DFT results

According to linear response in r2SCAN, CuZr4O2 [#63] has an electron-phonon coupling constant of 0.51.